When TlCr2PaO8 in C2/m is calculated with r2SCAN meta-GGA, the hull distance is 122 meV per atom, the crystal binding energy relative to isolated atoms is 5.48 eV/atom, the calculated density is 5.05 g/cm^3 and the ΔHf (incl. SOC) is -2.295 eV/atom.
We ran r²SCAN+rVV10 on Hg(AsF6)Br in P1 and found that its hull distance is 0.0 meV per atom, its crystal binding energy relative to isolated atoms is 3.11 eV/atom, its calculated density is 5.43 g/cm^3 and its ΔHf (incl. SOC) is -1.931 eV/atom.
When MgScO(BO3) in Pmc2_1 is calculated with r2SCAN meta-GGA, the hull distance is 18 meV per atom, the crystal binding energy relative to isolated atoms is 6.53 eV/atom and the calculated density is 3.34 g/cm^3. Measurements on MgScO(BO3) (warwickite, Pnma) find a density of 3.325 g/cm³ (X-ray diffraction).
We ran r2SCAN meta-GGA on LiCeClF4 in C2/m and found that its hull distance is 6 meV per atom, its crystal binding energy relative to isolated atoms is 4.93 eV/atom and its calculated density is 3.57 g/cm^3.
We ran r²SCAN+rVV10 on FrLaS2 in R-3m and found that its hull distance is 0.0 meV per atom, its calculated density is 5.34 g/cm^3 and its ΔHf (incl. SOC) is -2.152 eV/atom.
When HoSCl in Pmmn is calculated with r²SCAN+rVV10 (remark: 4f levels left out), the hull distance is 11 meV per atom and the calculated density is 4.95 g/cm^3.
When RbMgUTe3 in P2_1/m is calculated with r²SCAN+rVV10, the hull distance is 30 meV per atom, the crystal binding energy relative to isolated atoms is 3.84 eV/atom and the calculated density is 5.28 g/cm^3.
We ran r²SCAN+rVV10 on FrMg4Sb3 in P4/mmm and found that its hull distance is 0.0 meV per atom, its calculated density is 4.43 g/cm^3 and its ΔHf (incl. SOC) is -0.621 eV/atom.
When Cu2ZrSn2S5 in C2/m is calculated with r2SCAN meta-GGA, the hull distance is 52 meV per atom, the crystal binding energy relative to isolated atoms is 4.25 eV/atom, the calculated density is 4.97 g/cm^3 and the ΔHf (incl. SOC) is -0.769 eV/atom.
We ran r²SCAN+rVV10 on Tl5AuCl8 in I-4 and found that its hull distance is 47 meV per atom, its crystal binding energy relative to isolated atoms is 2.87 eV/atom, its calculated density is 6.19 g/cm^3 and its ΔHf (incl. SOC) is -0.947 eV/atom.
We ran r2SCAN meta-GGA on Ho2Ge2O7 pyrogermanate (remark: 4f levels left out) and found that its hull distance is 12 meV per atom and its calculated density is 6.87 g/cm^3.
When Fe(NH3)2C2O4 in C2/c is calculated with r²SCAN+U+rVV10, the hull distance is 54 meV per atom and the calculated density is 1.93 g/cm^3.
When Cs2Na3Br5 in C2/m is calculated with r²SCAN+rVV10, the hull distance is 38 meV per atom, the crystal binding energy relative to isolated atoms is 3.10 eV/atom and the calculated density is 3.58 g/cm^3.
When AcRe2O8Br in C2/m is calculated with r2SCAN meta-GGA, the hull distance is 20 meV per atom, the crystal binding energy relative to isolated atoms is 5.74 eV/atom, the calculated density is 4.99 g/cm^3 and the ΔHf (incl. SOC) is -2.170 eV/atom.
When LiCaAlH6 in P-31c is calculated with r2SCAN meta-GGA, the hull distance is 10 meV per atom, the crystal binding energy relative to isolated atoms is 2.75 eV/atom and the calculated density is 1.43 g/cm^3.
When C14H20N2O2S in P-1 is calculated with r²SCAN+rVV10, the hull distance is 253 meV per atom, the crystal binding energy relative to isolated atoms is 4.52 eV/atom and the calculated density is 1.31 g/cm^3.
When CH3I in Pnma is calculated with r²SCAN+rVV10, the hull distance is 83 meV per atom, the crystal binding energy relative to isolated atoms is 3.34 eV/atom, the calculated density is 3.14 g/cm^3 and the ΔHf (incl. SOC) is -0.106 eV/atom.
We ran r²SCAN+U on Ba2MgNpO6 in Fm-3m and found that its hull distance is 0.0 meV per atom and its calculated density is 7.19 g/cm^3.
When K3Tl2InI6 in C2/m is calculated with r²SCAN+rVV10, the hull distance is 25 meV per atom, the crystal binding energy relative to isolated atoms is 2.72 eV/atom, the calculated density is 4.56 g/cm^3 and the ΔHf (incl. SOC) is -1.111 eV/atom.
We ran r2SCAN meta-GGA on SrCu2SiS4 in I222 and found that its hull distance is 39 meV per atom, its crystal binding energy relative to isolated atoms is 4.28 eV/atom and its calculated density is 3.80 g/cm^3. Experimentally, SrCu2SiS4 (trigonal) has a density of 3.825 g/cm³ (from X-ray cell).
When YAgCdF6 in P42nm is calculated with r2SCAN meta-GGA, the hull distance is 99 meV per atom, the crystal binding energy relative to isolated atoms is 4.47 eV/atom and the calculated density is 4.76 g/cm^3.
We ran r²SCAN+U+rVV10 on TlMnSn2Cl8 in P-1 and found that its hull distance is 122 meV per atom, its calculated density is 4.04 g/cm^3 and its ΔHf (incl. SOC) is -1.157 eV/atom.
We ran r²SCAN+U on Mg2VO4 in I4_1/amd and found that its hull distance is 43 meV per atom and its calculated density is 3.76 g/cm^3. Experiment gives Mg2VO4 (spinel, Fd-3m) a density of 3.66 g/cm³ (X-ray density).
When boron oxide-I is calculated with r2SCAN meta-GGA, the hull distance is 0.0 meV per atom, the crystal binding energy relative to isolated atoms is 6.72 eV/atom and the calculated density is 2.52 g/cm^3. As measured, it has a cohesive energy of 6.4718 eV per atom (hexagonal, 0 K) and a density of 2.56 g/cm³ (B2O3-I (hexagonal)).
We ran r²SCAN+rVV10 on C11H12N4O7S in P1 and found that its hull distance is 439 meV per atom, its crystal binding energy relative to isolated atoms is 4.64 eV/atom and its calculated density is 1.69 g/cm^3.
We ran r²SCAN+U on BiCuF6 in Fm-3m and found that its hull distance is 53 meV per atom, its calculated density is 4.62 g/cm^3 and its ΔHf (incl. SOC) is -1.977 eV/atom.
When K3Ho3ZrSe8 in R-3m is calculated with r²SCAN+rVV10 (remark: 4f levels left out), the hull distance is 8 meV per atom and the calculated density is 5.05 g/cm^3.
We ran r²SCAN+U on Na2HgNiF7 in Imma and found that its hull distance is 0.0 meV per atom, its calculated density is 5.06 g/cm^3 and its ΔHf (incl. SOC) is -2.264 eV/atom.
When K2AgRhCl6 in P-3m1 is calculated with r²SCAN+rVV10, the hull distance is 29 meV per atom, the crystal binding energy relative to isolated atoms is 3.29 eV/atom and the calculated density is 3.17 g/cm^3.
We ran r²SCAN+rVV10 on RbAgBaBr4 in P2_1/m and found that its hull distance is 47 meV per atom, its crystal binding energy relative to isolated atoms is 3.48 eV/atom and its calculated density is 4.51 g/cm^3.
We ran r2SCAN meta-GGA on Ba2Co3N2 in Cmce and found that its hull distance is 89 meV per atom, its crystal binding energy relative to isolated atoms is 4.36 eV/atom and its calculated density is 5.80 g/cm^3.
We ran r2SCAN meta-GGA on Sr4N2ClF in R-3m and found that its hull distance is 4 meV per atom, its crystal binding energy relative to isolated atoms is 4.24 eV/atom and its calculated density is 4.31 g/cm^3.